Calculated properties

Formula	Symmetry	Case	Functional	E_CBM − ESS (lowest unoccupied surface state) [eV]	Tensile surface stress τ averaged over in-plane directions [N/m]
Al2SbAs	I-42d	(001) surface, ending in half a plane of Al over SbAs	r2SCAN+rVV10	0.44	0.2
Ca5P8	No. 12	(131) surface plane, top layer P, then P and Ca5P4	DFT (r2SCAN)	0.34	0.6
ScNbCo2Bi2	Pmn21	(100) surface, ending in ScNbCo2Bi2 over ScNbCo2Bi2	DFT (r2SCAN)	0.62	1.5